r²SCAN+rVV10 run on GaSnS3 (space group P21) finished: V/N = 23.0 Å³ per atom
DFT (r2SCAN) run on Mg2HgZn3O6 (space group P3m1) finished: V/N = 12.6 Å³ per atom
DFT (r2SCAN) run on CaMg7B16 (space group P6/mmm) finished: V/N = 9.9 Å³ per atom
DFT (PBEsol) run on YPdAu4 (space group R3m) finished: V/N = 18.4 Å³ per atom